Cs<sub>2</sub>ThAt<sub>6</sub> (Fm-3m) by r²SCAN+rVV10 → formation enthalpy -1.38 eV per atom
Sr<sub>2</sub>BiScO<sub>6</sub> (P2<sub>1</sub>/c) by DFT (r2SCAN) → shear modulus 78 GPa, Young's modulus of elasticity 197 GPa
BeSb<sub>2</sub> (R-3m) by r²SCAN+rVV10 → V/N 27.4 Å³ per atom
C<sub>11</sub>H<sub>8</sub>FNO (P-1) by r²SCAN+rVV10 → formation energy relative to the convex hull 262 meV per atom, cohesive energy of the solid 5.27 eV per atom, ρ 1.53 g/cm3
CaHf<sub>5</sub>N<sub>6</sub> (C2/m) by DFT (r2SCAN) → T<sub>lum</sub> (film thickness 10 nm) 75 %, width of the photon-energy range with hyperbolic dispersion 0.00 eV, average interband ε₂ between 800 and 2500 nm 26
SrLaMgTaO6 (F-43m) by DFT (r2SCAN) → calculated min. direct gap 3.89 eV, bandgap calculated with spin–orbit coupling (SOC) 3.80 eV
Hf<sub>3</sub>CoPd<sub>2</sub>Zn<sub>3</sub> (P-62m) by DFT (r2SCAN) → calculated band gap E<sub>g</sub> 0.00 eV
Cu<sub>2</sub>TeSe<sub>6</sub> (P-31m) by hybrid DFT (HSE06) → formation enthalpy 0.14 eV per atom
CaZnO2 (R-3m) by DFT (r2SCAN) → formation enthalpy -2.26 eV per atom
CaSc<sub>3</sub>O<sub>5</sub> (Cmcm), (130) face by DFT (r2SCAN) → surface formation energy 1.07 J/m^2
NiPt<sub>4</sub>Ga (Cmmm) by DFT (r2SCAN) → elastic stiffness C11 318 GPa, elastic stiffness C12 195 GPa, elastic stiffness C13 208 GPa, elastic stiffness C22 300 GPa, elastic stiffness C23 202 GPa, elastic stiffness C33 311 GPa
KNaPa<sub>2</sub>S<sub>5</sub> (I4/mcm) by DFT (r2SCAN) → magnitude of m<sub>s</sub>(Pa) with SOC 0.72 μ_B, spin contribution to the total magnetic moment with SOC 1.87 μB per formula unit
MoSnSe<sub>4</sub> (Imm2), in the unit cell of ZrSnSe<sub>4</sub> by rev-vdW-DF2 → DOS near E<sub>F</sub> (about ±0.2 eV) 0.406 states/eV per atom, spin polarization ratio near the Fermi energy 40.60 %, largest atomic spin magnetic moment 1.285 μ_B
W3In (P4/nmm) by DFT (r2SCAN) → net magnetization 0.00 Bohr magnetons per atom
Ta<sub>4</sub>AlC<sub>3</sub> MAX phase by OFR2 → shear modulus 154 GPa, Young's modulus of elasticity 383 GPa; vs experiment: shear modulus 132 GPa (β, 413 MAX phase), Young's modulus 324 GPa (β, 413 MAX phase)
YZr (Pbcm) by DFT (r2SCAN) → DOS(E<sub>F</sub>) 0.89 per eV per atom
TaW<sub>4</sub>Ru (Cmm2) by DFT (PBEsol) → formation enthalpy 0.02 eV per atom
KSrAsO<sub>4</sub>·8H<sub>2</sub>O (I4<sub>1</sub>md), electrons as charge carriers by HSE06+SOC → absolute Seebeck coefficient S(T = 600 K) at doping level N = 1e+18 cm⁻³ -503 μV K⁻¹, absolute Seebeck coefficient S(T = 600 K) at doping level N = 1e+19 cm⁻³ -307 μV K⁻¹, absolute Seebeck coefficient S(T = 600 K) at doping level N = 1e+20 cm⁻³ -132 μV K⁻¹
LiRuF<sub>6</sub> (R-3) by hybrid DFT (HSE06) → minimum optical phonon frequency ω<sub>min</sub> at the Γ point (imaginary modes negative) 53.69 cm^-1
Zr<sub>3</sub>PtAl<sub>3</sub> (Cmcm) by DFT (r2SCAN) → formation enthalpy -0.71 eV per atom
KLiSr<sub>2</sub>Cl<sub>6</sub> (R3) by r²SCAN+rVV10 → formation energy relative to the convex hull 89 meV per atom, cohesive energy of the solid 3.99 eV per atom, ρ 2.50 g/cm3
La<sub>2</sub>OS<sub>2</sub> (Cmc2<sub>1</sub>), at T = 600 K by DFT (r2SCAN) → grain-interior phonon thermal conductivity parallel to a at 100 nm grain size 1.5 W/mK, lattice thermal conductivity κ<sub>L</sub> of an individual 100 nm crystallite along the b axis 0.71 W/mK, intragrain lattice thermal conductivity along c for a grain size of 100 nm 0.91 W/mK
Sr<sub>3</sub>TeO<sub>6</sub> (P2<sub>1</sub>/c) by hybrid DFT (HSE06) → calculated band gap E<sub>g</sub> 5.23 eV
MgAlCrO<sub>4</sub> spinel (Imma) by r²SCAN+U → dν/dP of the highest-wavenumber mode 4.4 cm-1/GPa, mode Grüneisen parameter γ(ω<sub>max</sub>) 1.17, smallest Gruneisen parameter of phonon modes at 50 cm-1 and above -0.05, incompressibility 193 GPa
Sr<sub>2</sub>CrO<sub>4</sub> (Pnma) by r²SCAN+U → electron mass parallel to the c-axis 1.1 m_0, effective electron mass in the b direction 1.2 m_0, conduction-band effective mass along a 1.3 m_0
Nb<sub>5</sub>Ru<sub>6</sub>Pt (C2/m), Ta atom occupying a Nb lattice site (site 3 of 3), 1 in every 10 substituted by vdW-DF2 → DOS near E<sub>F</sub> (about ±0.4 eV) 0.842 states/eV per atom
BaScAu (P4/nmm) by DFT (r2SCAN) → NN Sc–Au separation 2.80 angstrom, NN Ba–Au separation 3.40 angstrom
Zn<sub>2</sub>Ge<sub>3</sub>O<sub>8</sub> (C2/m) by GW (G0W0@PBE) → calculated band gap E<sub>g</sub> 4.28 eV
HfZnGaAl (Pmmm) by DFT (r2SCAN) → V/N 16.2 Å³ per atom
Rb<sub>2</sub>ZnH<sub>4</sub> (Pnma), Li atom occupying a Zn lattice site, Δμ from equilibrium with the host's decomposition products by r²SCAN with HSE06 band edges → E<sub>f</sub>(q = +1, E<sub>F</sub> = E<sub>VBM</sub>) -1.05 eV, E<sub>f</sub>(q = 0, E<sub>F</sub> = E<sub>VBM</sub>) 2.15 eV, E<sub>f</sub>(q = -1, E<sub>F</sub> = E<sub>VBM</sub>) 4.37 eV
MgAlCrS<sub>4</sub> (Imma) by DFT (r2SCAN) → Al 3p PDOS per atom integrated over occupied states 1.7, Cr 3d PDOS per atom integrated over occupied states 4.6, chromium 3d band centre (filled states only, valence band top at zero) -1.60 eV, S 3p PDOS per atom integrated over occupied states 4.9, sulfur 3p band centre (filled states only, valence band top at zero) -2.32 eV
BaHf(PO<sub>4</sub>)<sub>2</sub> (P-3m1), free holes by r²SCAN+SOC (remark: The holes are so heavy that they may hop rather than move in bands, which the calculation assumes) → absolute Seebeck coefficient S(T = 900 K) at doping level N = 1e+18 cm⁻³ 894 μV K⁻¹, absolute Seebeck coefficient S(T = 900 K) at doping level N = 1e+19 cm⁻³ 696 μV K⁻¹, absolute Seebeck coefficient S(T = 900 K) at doping level N = 1e+20 cm⁻³ 497 μV K⁻¹, absolute Seebeck coefficient S(T = 900 K) at doping level N = 1e+21 cm⁻³ 299 μV K⁻¹